Computed values

r²SCAN run on LaCu2Sn2 (P4/nmm) (remark: has imaginary modes) finished: maximum imaginary frequency in the phonon spectrum (given as negative) = -18 cm-1, upper limit of the phonon spectrum = 213 cm-1
r2SCAN+U run on NaFe(SO4)F (C2/c) (remark: has imaginary modes) finished: maximum imaginary frequency in the phonon spectrum (given as negative) = -45 cm-1, upper limit of the phonon spectrum = 1188 cm-1, highest longitudinal-optic mode frequency at the Brillouin zone centre = 1188 cm-1
r2SCAN+rVV10 run on BaS (barium sulphide) (Pm-3m) (remark: has imaginary modes) finished: maximum imaginary frequency in the phonon spectrum (given as negative) = -15 cm-1, upper limit of the phonon spectrum = 256 cm-1, highest longitudinal-optic mode frequency at the Brillouin zone centre = 256 cm-1; vs experiment: BaS (NaCl type, Fm-3m): zone-centre LO phonon 230 cm⁻¹
r2SCAN+rVV10 run on beta-tin monoselenide (Cmcm) (remark: has imaginary modes) finished: maximum imaginary frequency in the phonon spectrum (given as negative) = -64 cm-1, upper limit of the phonon spectrum = 196 cm-1, highest longitudinal-optic mode frequency at the Brillouin zone centre = 195 cm-1
r2SCAN+U run on Ag2Ni2TeO6 (C2/m) (remark: has imaginary modes) finished: maximum imaginary frequency in the phonon spectrum (given as negative) = -27 cm-1, upper limit of the phonon spectrum = 644 cm-1, highest longitudinal-optic mode frequency at the Brillouin zone centre = 639 cm-1
r²SCAN run on K3IO5 (P4/nmm) (remark: has imaginary modes) finished: maximum imaginary frequency in the phonon spectrum (given as negative) = -71 cm-1, upper limit of the phonon spectrum = 845 cm-1, highest longitudinal-optic mode frequency at the Brillouin zone centre = 845 cm-1
r2SCAN+rVV10 run on FrCuPuS3 (Cmcm) (remark: has imaginary modes) finished: maximum imaginary frequency in the phonon spectrum (given as negative) = -62 cm-1
r2SCAN+U run on VSi2O6 (C2/c) (remark: has imaginary modes) finished: maximum imaginary frequency in the phonon spectrum (given as negative) = -297 cm-1, upper limit of the phonon spectrum = 1197 cm-1, highest longitudinal-optic mode frequency at the Brillouin zone centre = 1197 cm-1
r²SCAN run on SrCaZr2O6 (Cmmm) (remark: has imaginary modes) finished: maximum imaginary frequency in the phonon spectrum (given as negative) = -178 cm-1, upper limit of the phonon spectrum = 816 cm-1, highest longitudinal-optic mode frequency at the Brillouin zone centre = 768 cm-1
r²SCAN run on ScPt2In (Fm-3m) (remark: has imaginary modes) finished: maximum imaginary frequency in the phonon spectrum (given as negative) = -38 cm-1, upper limit of the phonon spectrum = 245 cm-1
r²SCAN run on Sm2Ti2O7 (samarium dititanate) (Fd-3m) (remark: has imaginary modes) finished: maximum imaginary frequency in the phonon spectrum (given as negative) = -35 cm-1, upper limit of the phonon spectrum = 784 cm-1
r2SCAN+U+rVV10 run on CrGe2F6 (C2/c) (remark: has imaginary modes) finished: maximum imaginary frequency in the phonon spectrum (given as negative) = -158 cm-1, upper limit of the phonon spectrum = 586 cm-1, highest longitudinal-optic mode frequency at the Brillouin zone centre = 586 cm-1
r2SCAN+U run on CoGa2F9 (C2/m) (remark: has imaginary modes) finished: maximum imaginary frequency in the phonon spectrum (given as negative) = -77 cm-1, upper limit of the phonon spectrum = 704 cm-1, highest longitudinal-optic mode frequency at the Brillouin zone centre = 704 cm-1
r²SCAN run on antiperovskite Ca3AuN (remark: has imaginary modes) finished: maximum imaginary frequency in the phonon spectrum (given as negative) = -35 cm-1, upper limit of the phonon spectrum = 417 cm-1
r2SCAN+U run on Ca2LaMoO6 (P21/c) (remark: has imaginary modes) finished: maximum imaginary frequency in the phonon spectrum (given as negative) = -70 cm-1, upper limit of the phonon spectrum = 750 cm-1
r2SCAN+rVV10 run on Tl3ZnCl5 (I4/mcm) (remark: has imaginary modes) finished: maximum imaginary frequency in the phonon spectrum (given as negative) = -29 cm-1, upper limit of the phonon spectrum = 313 cm-1, highest longitudinal-optic mode frequency at the Brillouin zone centre = 313 cm-1